Ti4CN3 (space group Cmmm, No. 65) by DFT (LDA) -> unit cell volume (16 atoms) 148.8 Å³
Pt2RhNi2W (space group Pmc21, No. 26) by DFT-r2SCAN -> unit cell volume 162.6 Å³, number of formula units Z 2, volume per atom 13.55 Å³
Co2CsSe2 (space group I4/mmm, No. 139) by DFT-r2SCAN -> volume of the conventional unit cell 233.6 Å³, number of formula units Z 2
pyrite-type SnN2 by DFT-r2SCAN -> volume of the conventional unit cell (Z = 4) 131.6 Å³